First-principles data

Calculations on PbBrF (001) (P4/nmm) with a TiO₂ (100) (P4₂/mnm) overlayer with r²SCAN+rVV10 with HSE06 band edges yield a valence band step from PbBrF to TiO₂ of -0.683 eV and a conduction band step from PbBrF to TiO₂ of -0.570 eV.
With DFT (r2SCAN), we obtain for the (110) surface plane of GaMg [I4₁/a, tetragonal] an electron work function of 3.80 eV.
Calculations on CrTiV₂ [Fm-3m, cubic] with DFT (PBEsol) yield a D(E) averaged from about 0.2 eV below to about 0.2 eV above E_F of 1.663 states/eV per atom, an average Fermi velocity of 3.542 10⁵ m/s, a G_VRH of 32.95 GPa, an E_VRH of 93.38 GPa, a C11 of 275.9 GPa and a C12 of 142.8 GPa.
With hybrid DFT (HSE06), we obtain for EuNiF5 [C2/c] a largest sphere-integrated Eu moment magnitude of 5.83 μ_B and a largest sphere-integrated Ni moment magnitude of 1.75 μ_B.